{"formula": "MnFeCo3Pt3", "sg": "R-3m", "xc": "WC", "cell volume V (hexagonal axes, Z = 3) [Å³]": 309.2, "volume per atom [Å³]": 12.88}
{"formula": "W4Nb", "sg": "R-3m", "xc": "PBEsol", "cell volume V (hexagonal axes) [Å³]": 239.8, "number of formula units Z": 3, "volume per atom [Å³]": 15.99}
{"formula": "CoCuSi4", "sg": "R-3m", "xc": "PBEsol", "cell volume V (hexagonal axes) [Å³]": 242.0, "number of atoms in the cell": 18}
{"formula": "Sc2PBr3", "sg": "P4/mmm", "xc": "revPBE", "cell volume V [Å³]": 158.1, "number of atoms in the cell": 6, "volume per atom [Å³]": 26.36}
{"formula": "SrCa3Hf4O12", "sg": "Pm", "xc": "HSE06", "cell volume V [Å³]": 259.4, "number of formula units Z": 1, "volume per atom [Å³]": 12.97}
{"formula": "K2Bi3", "sg": "Fmmm", "xc": "r²SCAN+rVV10", "cell volume V [Å³]": 1560, "number of formula units Z": 8, "volume per atom [Å³]": 38.99}
{"formula": "c-BP", "xc": "r²SCAN", "cell volume V [Å³]": 93.08, "number of atoms in the cell": 8}
{"formula": "Sr2TiRuO6", "sg": "Fm-3m", "xc": "LAK", "cell volume V (Z = 4) [Å³]": 496.7}
{"formula": "Na3CrCl6", "sg": "P-31c", "xc": "r²SCAN+U", "cell volume V (20 atoms) [Å³]": 482.8}
{"formula": "Ni8HfNb15O48", "sg": "P1", "xc": "r²SCAN+U", "cell volume V (Z = 1) [Å³]": 805.0}
{"formula": "Cd3Sn2SeTe4", "sg": "R3m", "xc": "PBEsol", "remark": "doubtful: it relaxed to a cell whose proportions differ from the given one's by over 8%", "cell volume V (hexagonal axes) [Å³]": 827.0, "number of formula units Z": 3}
{"formula": "Ti3Nb3Sn2", "sg": "R32", "xc": "r²SCAN", "cell volume V (hexagonal axes) [Å³]": 439.0, "number of formula units Z": 3}
{"formula": "tetragonal BiOI", "sg": "P4/nmm", "xc": "vdW-DF2", "cell volume V (Z = 2) [Å³]": 167.0}
{"formula": "La2C2SO", "sg": "Cm", "xc": "LDA", "cell volume V (Z = 2) [Å³]": 238.7}
{"formula": "ThB2O5", "sg": "C2/c", "xc": "r²SCAN", "cell volume V [Å³]": 813.4, "number of formula units Z": 8}
{"formula": "FeAl2O4 spinel", "xc": "PET-OMat-S (machine-learned potential)", "cell volume V (56 atoms) [Å³]": 559.3}
{"formula": "TaAu2", "sg": "P6_3/mmc", "xc": "HSE06", "cell volume V [Å³]": 105.1, "number of formula units Z": 2, "volume per atom [Å³]": 17.52}
{"formula": "Na2LiAg3C6", "sg": "R32", "xc": "PBEsol", "cell volume V (hexagonal axes) [Å³]": 704.7, "number of formula units Z": 3}
{"formula": "InSb4Te7", "sg": "P-3m1", "xc": "r²SCAN+rVV10", "cell volume V [Å³]": 386.2, "number of formula units Z": 1, "volume per atom [Å³]": 32.18}
{"formula": "TiNbMoZn", "sg": "P4mm", "xc": "r²SCAN", "cell volume V (Z = 1) [Å³]": 64.04}
{"formula": "Ca2PtN2", "sg": "Immm", "xc": "r²SCAN+rVV10", "cell volume V (10 atoms) [Å³]": 147.9, "volume per atom [Å³]": 14.79}
{"formula": "Au8In7SnSe16", "sg": "P-4", "xc": "HSEsol", "cell volume V [Å³]": 1804, "number of atoms in the cell": 64}
{"formula": "CaAl2Te4", "sg": "P-42m", "xc": "r²SCAN", "cell volume V [Å³]": 258.4, "number of formula units Z": 1}
{"formula": "GaB5Sb5As", "sg": "Cm", "xc": "PBE", "cell volume V [Å³]": 459.4, "number of atoms in the cell": 24, "volume per atom [Å³]": 19.14}